{"compound": "antiperovskite Sc3InN", "space_group": "Pm-3m", "system": "element: Sc", "method": "PBEsol, harmonic", "root-mean-square displacement of Sc along one axis at 298 K by PBEsol [Å]": 0.070}